First-principles data

## ordered Mg0.5Zn0.5Ga [Cmcm]
r2SCAN results
average Bader charge of Mg: 1.56 e
average Bader charge of Zn: -0.37 e
average Bader charge of Ga: -0.59 e

## Na2SrMnBr8 [P2/m]
r2SCAN+U+rVV10 results
average Bader charge of Na: 0.87 e
average Bader charge of Sr: 1.60 e
average Bader charge of Mn: 1.44 e
average Bader charge of Br: -0.60 e

## C6H20N6O8Pt [P-1]
r2SCAN+rVV10 results
average Bader charge of Pt: 0.79 e
average Bader charge of C: 0.20 e
average Bader charge of O: -0.63 e
average Bader charge of N: -0.31 e
average Bader charge of H: 0.24 e

## La6BiP2Te3 [C2/m]
r2SCAN+rVV10 results
average Bader charge of La: 1.57 e
average Bader charge of Bi: -1.56 e
average Bader charge of P: -1.91 e
average Bader charge of Te: -1.35 e

## C4H10Cl2N2NiO2 [P2_1/c]
r2SCAN+rVV10 results
average Bader charge of N: -1.37 e
average Bader charge of H: 0.32 e
average Bader charge of Ni: 1.33 e
average Bader charge of C: 0.52 e
average Bader charge of O: -1.22 e
average Bader charge of Cl: -0.70 e

## Sr2Ir4Sn3Ge [P-4m2]
r2SCAN results
average Bader charge of Sr: 1.43 e
average Bader charge of Ir: -1.19 e
average Bader charge of Sn: 0.54 e
average Bader charge of Ge: 0.25 e

## Cu2MnSbO4 [P-3m1]
r2SCAN+U results
average Bader charge of Cu: 0.61 e
average Bader charge of Mn: 1.73 e
average Bader charge of Sb: 1.94 e
average Bader charge of O: -1.22 e

## Y5CuW8O32 [C2]
r2SCAN results
average Bader charge of Y: 2.33 e
average Bader charge of Cu: 0.95 e
average Bader charge of W: 3.10 e
average Bader charge of O: -1.17 e

## La2Pd3AgSb4 [P-4m2]
r2SCAN results
average Bader charge of La: 1.61 e
average Bader charge of Pd: -0.73 e
average Bader charge of Ag: -0.25 e
average Bader charge of Sb: -0.20 e

## La2PdZn4Ga3 [P-4m2]
r2SCAN results
average Bader charge of La: 1.51 e
average Bader charge of Pd: -0.80 e
average Bader charge of Zn: -0.19 e
average Bader charge of Ga: -0.48 e

## KLiYCl5 [C2/c]
r2SCAN+rVV10 results
average Bader charge of K: 0.88 e
average Bader charge of Li: 0.90 e
average Bader charge of Y: 2.19 e
average Bader charge of Cl: -0.80 e

## Li5Cu(PO4)(P2O7) [P-1]
r2SCAN+U results
average Bader charge of Li: 0.91 e
average Bader charge of Cu: 1.25 e
average Bader charge of P: 3.87 e
average Bader charge of O: -1.58 e

## Mg4PdAg5 [C2/m]
r2SCAN results
average Bader charge of Mg: 1.56 e
average Bader charge of Pd: -1.49 e
average Bader charge of Ag: -0.95 e

## AgAu2SiTe4 [I-42m]
r2SCAN+rVV10 results
average Bader charge of Ag: 0.14 e
average Bader charge of Au: -0.25 e
average Bader charge of Si: 0.76 e
average Bader charge of Te: -0.10 e

## BiSnS2Cl [C2/m]
r2SCAN+rVV10 results
average Bader charge of Bi: 1.38 e
average Bader charge of Sn: 1.21 e
average Bader charge of S: -0.94 e
average Bader charge of Cl: -0.70 e

## BaSrMnWO6 [F-43m]
r2SCAN+U results
average Bader charge of Ba: 1.60 e
average Bader charge of Sr: 1.67 e
average Bader charge of Mn: 1.57 e
average Bader charge of W: 3.17 e
average Bader charge of O: -1.33 e

## Sr2BiSnS5 [Cmc2_1]
r2SCAN+rVV10 results
average Bader charge of Sr: 1.57 e
average Bader charge of Bi: 1.26 e
average Bader charge of Sn: 1.28 e
average Bader charge of S: -1.14 e

## zinc silicon arsenide [R3m]
r2SCAN results
average Bader charge of Zn: 0.56 e
average Bader charge of Si: 1.01 e
average Bader charge of As: -0.79 e

## KCu4(PO4)3 [P-1]
r2SCAN+U results
average Bader charge of K: 0.89 e
average Bader charge of Cu: 1.32 e
average Bader charge of P: 3.88 e
average Bader charge of O: -1.48 e

## lithium indium diphosphate [P2_1]
r2SCAN results
average Bader charge of Li: 0.92 e
average Bader charge of In: 2.13 e
average Bader charge of P: 3.89 e
average Bader charge of O: -1.55 e

## KCoSnO4 [P2/m]
r2SCAN+U results
average Bader charge of K: 0.87 e
average Bader charge of Co: 1.46 e
average Bader charge of Sn: 2.51 e
average Bader charge of O: -1.21 e

## AgBi2O3F [P21/m]
r2SCAN+rVV10 results
average Bader charge of Ag: 0.57 e
average Bader charge of Bi: 1.94 e
average Bader charge of O: -1.21 e
average Bader charge of F: -0.82 e

## Cu6ZnGe [P-6m2]
r2SCAN results
average Bader charge of Cu: -0.02 e
average Bader charge of Zn: 0.21 e
average Bader charge of Ge: -0.08 e

## Ti2RhAl3 [P63/mmc]
r2SCAN results
average Bader charge of Ti: 1.16 e
average Bader charge of Rh: -3.91 e
average Bader charge of Al: 0.53 e